r2SCAN meta-GGA gives Sr$_{3}$Au$_{3}$Sn [C2/m] an energy above hull (E$_{hull}$) of 59 meV per atom, an energy of cohesion of 3.46 eV/atom, a N(E$_{F}$) of 0.49 per eV per atom, an unrenormalized Sommerfeld coefficient γ$_{0}$ of 7.98 mJ/(mol K²), a crystallographic density D$_{x}$ of 8.05 g/cc and a ΔH$_{f}$ (incl. SOC) of -0.763 eV/atom.

r2SCAN+rVV10 predicts that Sr$_{7}$Bi$_{3}$O$_{2}$ [I4/mmm] has an energy above hull (E$_{hull}$) of 54 meV per atom, an energy of cohesion of 3.97 eV/atom, a N(E$_{F}$) of 0.32 per eV per atom, an unrenormalized Sommerfeld coefficient γ$_{0}$ of 9.0 mJ/(mol K²), a crystallographic density D$_{x}$ of 5.94 g/cc and a ΔH$_{f}$ (incl. SOC) of -1.702 eV/atom.

r2SCAN meta-GGA gives Y$_{4}$Co$_{7}$Sn$_{6}$ [Im$\bar{3}$m] an energy above hull (E$_{hull}$) of 144 meV per atom, an energy of cohesion of 4.35 eV/atom, a N(E$_{F}$) of 0.40 per eV per atom, an unrenormalized Sommerfeld coefficient γ$_{0}$ of 16.1 mJ/(mol K²), a crystallographic density D$_{x}$ of 7.68 g/cc and a ΔH$_{f}$ (incl. SOC) of -0.284 eV/atom.

r2SCAN meta-GGA gives Zn5Ga [P-62m] an energy above hull (E$_{hull}$) of 51 meV per atom, an energy of cohesion of 1.65 eV/atom, a N(E$_{F}$) of 0.23 per eV per atom, an unrenormalized Sommerfeld coefficient γ$_{0}$ of 3.24 mJ/(mol K²) and a crystallographic density D$_{x}$ of 7.15 g/cc.